Simulation summary

* La3LuO6 (Cm): r²SCAN unit cell volume 310.5 Å³, number of formula units Z 2
* PbHg4Se2Te3 (I-4m2): HSE06 unit cell volume (20 atoms) 701.6 Å³
* YLuO3 (P3m1): PBE unit cell volume (Z = 1) 66.83 Å³
* Hg3ZnS4 (R3m): Stillinger-Weber (force field) unit cell volume (hexagonal axes) 568.0 Å³, number of atoms in the cell 24
* carbonyl sulfide (R3m): HSE06+D3 unit cell volume (hexagonal axes, Z = 3) 205.9 Å³
* YPdZn4 (R3m): r²SCAN unit cell volume (hexagonal axes, 18 atoms) 298.3 Å³
* Ti6IrNbO16 (C2/m): r2SCAN+U unit cell volume 512.2 Å³, number of atoms in the cell 48
* Mo2GaC MAX phase (P63/mmc): r²SCAN unit cell volume (8 atoms) 106.2 Å³, volume per atom 13.28 Å³
* Ir7Ni (Fm-3m): PBEsol unit cell volume 440.2 Å³, number of atoms in the cell 32, volume per atom 13.76 Å³
* HfZr2 (P6/mmm): HSE03 unit cell volume 68.18 Å³, number of atoms in the cell 3
* Li2Fe2TiO5 (P1): r2SCAN+U unit cell volume 184.4 Å³, number of formula units Z 2
* SnSrHf2O6 (P4/mmm): PBEsol unit cell volume 139.2 Å³, number of atoms in the cell 10
* Ca3RhGa3Ge2 (P-62m): PET-OMAD-S (machine-learned potential) unit cell volume 175.7 Å³, number of atoms in the cell 9
* Y3Fe2Hg (P4/mmm): PBEsol (remark: not the ground state) unit cell volume (Z = 1) 123.4 Å³
* BeHg2Zn2Se5 (R3m): r2SCAN+rVV10 unit cell volume (hexagonal axes) 713.3 Å³, number of formula units Z 3
* Cu2Ta3NbSb6 (Fmm2): mBEEF unit cell volume (48 atoms) 913.7 Å³, volume per atom 19.04 Å³